formula  symmetry  theory  cell volume V (Z = 1) [Å³]
Ta3Ni4Ir3Pt2  #2  r2SCAN  166.6